Within r²SCAN+rVV10, orthorhombic SiP2 (Pbam) (at 300 K) is found to have a median speed (heat carriers along the worst direction) of 1.3 km/s and a median lifetime (heat carriers along the worst direction) of 45 ps.